We ran r2SCAN on Ba2Rh3O9 (I23) and found that its 5d-projected local density of states at the Fermi level per eV per barium atom is 0.051, its 4d-projected local density of states at the Fermi level per eV per rhodium atom is 0.90 and its 2p-projected local density of states at the Fermi level per eV per oxygen atom is 0.29.
We ran r2SCAN+rVV10 on hexagonal Co(0001)/tetragonal FeNi(101) and found that its interfacial work of separation is 5.05 J/m2, its d_min (film–substrate) is 2.46 angstrom and its Φ(Co) − Φ(FeNi) is 0.06 eV.
We ran PBEsol on Mg2Hg2Zn3CdS8 (Pm, No. 6) (remark: doubtful: it relaxed to a cell whose proportions differ from the given one's by over 8%) and found that its ΔE_f is -0.78 eV atom⁻¹.
When Y2Cu2O5 (Pnma, No. 62) is calculated with r2SCAN, the mean phonon frequency ⟨ω⟩ for Y atoms is 185 cm⁻¹, the mean phonon frequency ⟨ω⟩ for Cu atoms is 200 cm⁻¹ and the mean phonon frequency ⟨ω⟩ for O atoms is 415 cm⁻¹.
When the Mn2Co4GaSi (0001) surface (R-3m, No. 166) (top layer Ga, then Co) is calculated with r2SCAN, the electron work function is 4.68 eV.
We ran r2SCAN on Ni2SnP (Pnma, No. 62) and found that its ΔE_f is -0.40 eV atom⁻¹.
When CaZnGe2 (P2_1/m, No. 11) is calculated with r2SCAN, the DOS at the Fermi level is 0.20 per eV per atom.
When C6H14ClNO (P2_1, No. 4) is calculated with r2SCAN+rVV10 shifted to the HSE06 gap, the photon energy hν at the 1 per micron onset of direct absorption is 7.25 eV, the calculated absorption onset relative to the band gap is 0.41 eV, the photon energy hν at the 10 per micron onset of direct absorption is 7.60 eV, the absorption coefficient at 589 nm from direct transitions is 0.00 per μm and the η_max of an ideal 0.5 μm thick solar cell (direct transitions only) is 0.0 %.